formula & space group & method & result \\
\hline
Li$_3$Ta$_2$NbCo$_3$Al$_3$ & Imm2, No. 44 & HSE06 & volume of the unit cell (Z = 2) 305.2 Å³; volume per atom 12.72 Å³ \\
LiIrPd3Zn3 & Cmme & r2SCAN & conventional cell volume 433.3 Å³; number of atoms in the cell 32; volume per atom 13.54 Å³ \\